* B$_2$F$_8$Hg$_3$S$_2$ (space group I$\bar{4}$, No. 82), (001) surface: r2SCAN+rVV10 (remark: the crystal distorts in a learned potential) surface IE (semilocal DFT) 9.76 eV, surface electron affinity (semilocal DFT) 8.86 eV